First-principles data

MgNbO3 [P-1], interstitial H by r²SCAN, against HSE06's band edges => donor level below the CBM 0.63 eV, acceptor level above the VBM 1.07 eV, energy separation between the deepest defect level and the nearest band edge 0.63 eV, ΔE_form(H_i, q = +1) at the VBM 1.18 eV
RuLiCl2F4 [P-42_1m, No. 113] by r²SCAN+rVV10 => calculated direct gap Eg^dir 1.29 eV
Ni8Fe [I4/mmm, No. 139] by r²SCAN => K0 219 GPa
LiC3O3N3H3Cl [R3m, No. 160] by r²SCAN+rVV10 => energy separation ΔE to the next valence band 0.06 eV